Task: estimate the r²SCAN result for Pt2 Sc1 Zn3 (P6/mmm, no. 191).
Answer: imaginary part of the interband dielectric function at 3 eV 10 and imaginary part of the interband dielectric function at 5 eV 6.5

Task: estimate the r²SCAN result for Ni8 Rh1 Te8 (Fm3̄m, no. 225).
Answer: imaginary part of the interband dielectric function at 0.5 eV 68, imaginary part of the interband dielectric function at 0.75 eV 35, imaginary part of the interband dielectric function at 1 eV 23, imaginary part of the interband dielectric function at 1.25 eV 16, imaginary part of the interband dielectric function at 1.5 eV 18 and imaginary part of the interband dielectric function at 2 eV 18

Q: What does r²SCAN give for Mo1 P2 Ru1 (P6₃/mmc, no. 194)?
A: The imaginary part of the interband dielectric function at 3 eV is 18 and the imaginary part of the interband dielectric function at 5 eV is 12.

Task: estimate the r²SCAN result for NaBa3Os2O9 (P63/mmc).
Answer: imaginary part of the interband dielectric function at 0.5 eV 1.0, imaginary part of the interband dielectric function at 0.75 eV 0.20, imaginary part of the interband dielectric function at 1 eV 0.54, imaginary part of the interband dielectric function at 1.25 eV 1.6, imaginary part of the interband dielectric function at 1.5 eV 4.5 and imaginary part of the interband dielectric function at 2 eV 2.4

Task: estimate the r²SCAN result for D024 HfPt₃.
Answer: imaginary part of the interband dielectric function at 3 eV 29 and imaginary part of the interband dielectric function at 5 eV 12

Task: estimate the r2SCAN+U result for Cu3 O12 Pr1 Ru4 (Im3̄, no. 204).
Answer: imaginary part of the interband dielectric function at 3 eV 6.5 and imaginary part of the interband dielectric function at 5 eV 5.7

Task: estimate the r²SCAN result for Cu5 Rh1 (Cmmm, no. 65).
Answer: imaginary part of the interband dielectric function at 3 eV 11 and imaginary part of the interband dielectric function at 5 eV 5.2

Q: What does r²SCAN give for Ba1 Ge1 Ru1 Zn2 (P4/mmm, no. 123)?
A: The imaginary part of the interband dielectric function at 0.5 eV is 0.39, the imaginary part of the interband dielectric function at 0.75 eV is 0.83, the imaginary part of the interband dielectric function at 1 eV is 2.3, the imaginary part of the interband dielectric function at 1.25 eV is 4.1, the imaginary part of the interband dielectric function at 1.5 eV is 5.4 and the imaginary part of the interband dielectric function at 2 eV is 12.

Task: estimate the r²SCAN result for In1 Pt2 Y6 (Immm, no. 71).
Answer: imaginary part of the interband dielectric function at 3 eV 9.2 and imaginary part of the interband dielectric function at 5 eV 7.7

Q: What does r²SCAN give for Ca2 P3 Pd3 (Immm, no. 71)?
A: The imaginary part of the interband dielectric function at 3 eV is 8.6 and the imaginary part of the interband dielectric function at 5 eV is 6.3.

Q: What does r²SCAN give for ScMgPdIn (F-43m)?
A: The imaginary part of the interband dielectric function at 0.5 eV is 0.69, the imaginary part of the interband dielectric function at 0.75 eV is 1.2, the imaginary part of the interband dielectric function at 1 eV is 23, the imaginary part of the interband dielectric function at 1.25 eV is 23, the imaginary part of the interband dielectric function at 1.5 eV is 32 and the imaginary part of the interband dielectric function at 2 eV is 20.

Q: What does r²SCAN give for Ga2 Mg1 Sr2 (C2/m, no. 12)?
A: The imaginary part of the interband dielectric function at 3 eV is 9.7 and the imaginary part of the interband dielectric function at 5 eV is 4.4.

Task: estimate the r2SCAN+rVV10 result for As2 Hf1 Ra1 (R3̄m, no. 166).
Answer: imaginary part of the interband dielectric function at 3 eV 7.0 and imaginary part of the interband dielectric function at 5 eV 9.9

Q: What does r²SCAN give for Hf3 N2 Zn1 (P6₃/mmc, no. 194)?
A: The imaginary part of the interband dielectric function at 3 eV is 9.9 and the imaginary part of the interband dielectric function at 5 eV is 6.2.

Q: What does r²SCAN give for Ir2 Mo1 Rh6 (C2/m, no. 12)?
A: The imaginary part of the interband dielectric function at 0.5 eV is 267, the imaginary part of the interband dielectric function at 0.75 eV is 142, the imaginary part of the interband dielectric function at 1 eV is 91, the imaginary part of the interband dielectric function at 1.25 eV is 70, the imaginary part of the interband dielectric function at 1.5 eV is 59 and the imaginary part of the interband dielectric function at 2 eV is 40.

Q: What does r²SCAN give for P1 Pd1 Ti1 (P6̄2m, no. 189)?
A: The imaginary part of the interband dielectric function at 3 eV is 15 and the imaginary part of the interband dielectric function at 5 eV is 9.1.